SevenNet-0 (machine-learned potential) run on orthorhombic MgHg₂Zn₂Te₅ (space group Imm2, orthorhombic) finished: unit-cell volume = 666.7 Å³, number of formula units Z = 2
PBEsol run on orthorhombic MnHg₂Ge₂ (space group Fmmm, orthorhombic) (remark: not the ground state) finished: unit-cell volume (20 atoms) = 385.3 Å³, volume per atom = 19.27 Å³
r2SCAN run on Au2TaAl (space group P4mm) finished: unit-cell volume = 66.92 Å³, number of formula units Z = 1
r2SCAN run on orthorhombic CsBC₅ (space group Amm2, orthorhombic) finished: unit-cell volume = 201.9 Å³, number of formula units Z = 2
r2SCAN+rVV10 run on orthorhombic Lu₂Ni₂Pb (space group Cmmm, orthorhombic) finished: unit-cell volume = 192.6 Å³, number of formula units Z = 2, volume per atom = 19.26 Å³
rigid-ion Morse (force field) run on NiAs-type BaO finished: unit-cell volume (4 atoms) = 83.54 Å³
r2SCAN run on orthorhombic KPbBr₃ (space group Cmcm, orthorhombic) finished: unit-cell volume (Z = 4) = 700.2 Å³
r2SCAN+rVV10 run on triclinic RbTl₂SbF₆ (space group P1, triclinic) finished: unit-cell volume = 197.3 Å³, number of formula units Z = 1
MACE-MPA-0 (machine-learned potential) run on AlGa3N3As (space group Cm) finished: unit-cell volume (Z = 2) = 222.3 Å³
PBEsol run on orthorhombic ordered Sn₀.₅Si₀.₅O₂ (space group Cmmm, orthorhombic) finished: unit-cell volume (12 atoms) = 119.5 Å³, volume per atom = 9.961 Å³
PBE+D3(BJ) run on trigonal VSnSSe₃ (space group P3m1, trigonal) finished: unit-cell volume (6 atoms) = 129.9 Å³
r2SCAN run on orthorhombic Ti₃IrN (space group Imma, orthorhombic) finished: unit-cell volume = 271.4 Å³, number of atoms in the cell = 20
r2SCAN run on orthorhombic SnIF (space group Ama2, orthorhombic) finished: unit-cell volume = 363.8 Å³, number of formula units Z = 4, volume per atom = 30.32 Å³
PBEsol run on orthorhombic ordered Hf₂In₀.₅Ga₀.₅ (space group Cmmm, orthorhombic) finished: unit-cell volume (12 atoms) = 244.1 Å³
HSE06 run on tetragonal KLiCdTe₂ (space group I4̄m2, tetragonal) finished: unit-cell volume = 317.0 Å³, number of formula units Z = 2
HSE06 run on VAu4 (space group I4/m) (remark: not the ground state) finished: unit-cell volume = 170.0 Å³, number of atoms in the cell = 10
PBEsol run on cubic SrGeCl₆ (space group Fm3̄m, cubic) finished: unit-cell volume = 1086 Å³, number of formula units Z = 4
OFR2 run on NiB4 (space group R-3m) finished: unit-cell volume (hexagonal axes) = 109.8 Å³, number of atoms in the cell = 15, volume per atom = 7.321 Å³
PBE+U run on orthorhombic La₄AgCrO₈ (space group Cmmm, orthorhombic) finished: unit-cell volume (28 atoms) = 420.6 Å³
r2SCAN run on monoclinic ordered Al₀.₅Ga₀.₅In₃N₃Sb (space group Cm, monoclinic) finished: unit-cell volume = 573.5 Å³, number of atoms in the cell = 32
r2SCAN run on tetragonal Zr₃Ge (space group I4̄, tetragonal) finished: unit-cell volume = 677.1 Å³, number of formula units Z = 8
PBEsol run on Gd5In (space group P4/mmm) finished: unit-cell volume = 175.8 Å³, number of atoms in the cell = 6
r2SCAN+rVV10 run on tetragonal SrGa₂Se₄ (space group I422, tetragonal) finished: unit-cell volume = 369.9 Å³, number of formula units Z = 2
SevenNet-l3i5 (machine-learned potential) run on orthorhombic Mo₂Co₃Al (space group Cmmm, orthorhombic) finished: unit-cell volume (12 atoms) = 153.2 Å³
MACE-MPA-0 (machine-learned potential) run on tetragonal LaSbO₄ (space group I4₁/a, tetragonal) finished: unit-cell volume (Z = 4) = 352.7 Å³
r2SCAN run on tetragonal KGaGeS₄ (space group I4̄, tetragonal) finished: unit-cell volume = 363.1 Å³, number of formula units Z = 2
r2SCAN run on hexagonal Zr₅Zn (space group P6̄2m, hexagonal) finished: unit-cell volume (6 atoms) = 131.1 Å³, volume per atom = 21.84 Å³
LDA run on tetragonal Li₂BaAs₂ (space group I4/mmm, tetragonal) finished: unit-cell volume (Z = 2) = 206.4 Å³
PBE run on KMo3Se3 (space group P63/m) finished: unit-cell volume = 338.8 Å³, number of formula units Z = 2, volume per atom = 24.20 Å³
PBE run on orthorhombic Rb₂WO₄ (space group Cmcm, orthorhombic) finished: unit-cell volume = 645.1 Å³, number of formula units Z = 4
PBE run on KNdPdO3 (space group C2/m) finished: unit-cell volume = 388.1 Å³, number of formula units Z = 4
r2SCAN+rVV10 run on hexagonal W₂MoS₆ (space group P6̄m2, hexagonal) finished: unit-cell volume (9 atoms) = 167.9 Å³